DFT results

| Compound | Space group | Method | Remark | Result |
|---|---|---|---|---|
| Cd<sub>16</sub>Hg<sub>15</sub>O<sub>32</sub>Pb | C2/m | r2SCANh | - | total spin moment per formula unit 0.00 μB |
| lutetium bromide | R-3 | HSE06+D3 | - | net moment per formula unit 0.00 μB |
| BaP<sub>2</sub>Zn<sub>2</sub> | I4/mmm | r2SCAN+rVV10 | - | magnetic moment per formula unit 0.00 μB |
| GdLi<sub>3</sub>Sb<sub>2</sub> | P-3m1 | DFT-PBEsol | other calculations of this phase find no net moment | net magnetic moment 7.00 μB/formula unit |
| As<sub>3</sub>Dy<sub>7</sub>Se<sub>6</sub> | P-31m | DFT-r2SCAN | 4f moments left out | total magnetic moment per formula unit 0.00 μB |
| BeCaPb<sub>2</sub>Ti | P4/nmm | LDA (VWN) | another spin order may be lower | total magnetic moment per formula unit 0.98 μB |
| Br<sub>6</sub>CsKV | Cm | r2SCAN+U+rVV10 | - | net moment 1.00 μB/formula unit |
| CoCu | P-6m2 | DFT-PBE | - | magnetic moment 1.61 μB/formula unit |
| Co<sub>5</sub>NiPt<sub>4</sub> | Cmmm | r2SCAN+rVV10 | another spin order may be lower | net moment 12.39 μB/formula unit |
| mercury(II) metavanadate | C2/m | r2SCAN+rVV10 | - | magnetic moment 0.00 μB/formula unit |
| Au4MnCu | P2/m | r2SCAN+rVV10 | another spin order may be lower | total magnetic moment 4.43 μB/formula unit |
| AuKS | Cmcm | r2SCAN+rVV10 | - | magnetic moment per formula unit 0.00 μB |
| LiN<sub>4</sub>Ti<sub>3</sub> | Cmmm | DFT-r2SCAN | - | total spin moment 0.00 μB/formula unit |
| Hf<sub>3</sub>O<sub>2</sub> | R-3c | DFT-r2SCAN | - | magnetic moment 0.00 μB/formula unit |
| pyrochlore Lu<sub>2</sub>O<sub>7</sub>V<sub>2</sub> | Fd-3m | r2SCANh | - | magnetic moment 2.00 μB per formula unit |
| cesium lithium molybdate | F-43m | DFT-r2SCAN | - | total magnetic moment per formula unit 0.00 μB |